Computed values

Task: estimate the r2SCAN result for Li2ZrN2 (space group R-3m).
Answer: unit-cell volume (hexagonal axes, Z = 3) 157.2 Å³

Task: estimate the PBEsol result for HfZrCSi (space group Pm).
Answer: unit-cell volume 121.8 Å³, number of formula units Z 2 and volume per atom 15.23 Å³

Task: estimate the PBEsol result for La4Ga2SiGe5 (space group C2).
Answer: unit-cell volume 543.0 Å³ and number of atoms in the cell 24

Task: estimate the PBE result for CaCdO2 (space group P4/mmm).
Answer: unit-cell volume 55.36 Å³ and number of atoms in the cell 4

Task: estimate the r2SCAN result for MgZnHg4Te6 (space group Cm).
Answer: unit-cell volume (24 atoms) 814.7 Å³

Q: What does r2SCAN give for NbPdP8 (space group P-1)?
A: The unit-cell volume (Z = 1) is 194.0 Å³ and the volume per atom is 19.40 Å³.

Task: estimate the PBE result for In2NP (space group Pmc2_1).
Answer: unit-cell volume 166.1 Å³ and number of formula units Z 2

Task: estimate the PBEsol result for GeSiSO3 (space group P1).
Answer: unit-cell volume (Z = 1) 102.8 Å³ and volume per atom 17.14 Å³

Task: estimate the PBEsol result for Ag2HfSe3 (space group Imm2).
Answer: unit-cell volume 316.4 Å³ and number of formula units Z 2

Q: What does r²SCAN+rVV10 give for W2IrNi (space group Pmm2)?
A: The unit-cell volume is 55.90 Å³ and the number of formula units Z is 1.

Q: What does rev-vdW-DF2 give for Sn2Ge3Se5 (space group C2/m)?
A: The unit-cell volume is 506.1 Å³ and the number of formula units Z is 2.

Q: What does optB88-vdW give for NbPt2 (space group Immm)?
A: The unit-cell volume is 97.47 Å³, the number of atoms in the cell is 6 and the volume per atom is 16.25 Å³.

Task: estimate the r2SCAN result for CaPd2AuAs (space group P4/nmm).
Answer: unit-cell volume 192.4 Å³, number of atoms in the cell 10 and volume per atom 19.24 Å³

Task: estimate the PBE result for GeC7 (space group P-43m).
Answer: unit-cell volume 57.95 Å³, number of atoms in the cell 8 and volume per atom 7.243 Å³

Task: estimate the r²SCAN+rVV10 result for Bi2InTe4 (space group R-3m).
Answer: unit-cell volume (hexagonal axes) 699.1 Å³ and number of formula units Z 3

Task: estimate the r2SCAN result for LiPd4Zn8 (space group I4/mmm).
Answer: unit-cell volume 405.9 Å³, number of atoms in the cell 26 and volume per atom 15.61 Å³

Q: What does PET-OMat-S (machine-learned potential) give for Mn4Pd3Fe (space group P4/mmm)?
A: The unit-cell volume (8 atoms) is 114.0 Å³.

Q: What does PBEsol give for Rb2AgCl (space group Cmcm)?
A: The unit-cell volume (Z = 4) is 599.2 Å³.

Q: What does PBE+D3 give for zinc-blende CdS (space group F-43m)?
A: The unit-cell volume is 199.7 Å³, the number of formula units Z is 4 and the volume per atom is 24.97 Å³.

Task: estimate the r²SCAN+rVV10 result for Sc2OsZn (space group Fm-3m).
Answer: unit-cell volume (16 atoms) 272.2 Å³

Q: What does HSE06 give for PdSeO4 (space group C2/c)?
A: The unit-cell volume is 388.8 Å³, the number of atoms in the cell is 24 and the volume per atom is 16.20 Å³.

Q: What does r2SCAN give for PdAuTe4 (space group P2/m)?
A: The unit-cell volume (6 atoms) is 161.3 Å³.

Q: What does optB86b-vdW give for RaMg2Sb2 (space group P-3m1)?
A: The unit-cell volume is 166.8 Å³ and the number of formula units Z is 1.

Task: estimate the r2SCAN result for LiFe3CoSi5 (space group Cm).
Answer: unit-cell volume (Z = 2) 206.2 Å³

Q: What does r²SCAN+rVV10 give for TiTa3O6 (space group R-3)?
A: The unit-cell volume (hexagonal axes, Z = 6) is 773.4 Å³.

Q: What does HSE06 give for Ni6TiSi4 (space group P-6m2)?
A: The unit-cell volume (Z = 1) is 128.1 Å³.

Task: estimate the r²SCAN+D3(BJ) result for C6H5IN2 (space group P-1).
Answer: unit-cell volume 370.6 Å³ and number of formula units Z 2

Task: estimate the HSE06 result for ScCoNiB2 (space group I-4m2).
Answer: unit-cell volume 99.72 Å³ and number of formula units Z 2

Q: What does r2SCAN give for CeVO4 (space group C2/m)?
A: The unit-cell volume is 365.0 Å³ and the number of formula units Z is 4.

Task: estimate the r2SCAN result for Li4Fe3CoAs4 (space group Pban).
Answer: unit-cell volume (24 atoms) 370.8 Å³

Task: estimate the HSEsol result for CsBeAs (space group C2/m).
Answer: unit-cell volume (Z = 4) 336.8 Å³ and volume per atom 28.07 Å³

Q: What does PET-OMAD-S (machine-learned potential) give for Zr5Al2C3 (space group R-3m)?
A: The unit-cell volume (hexagonal axes, Z = 3) is 484.0 Å³ and the volume per atom is 16.13 Å³.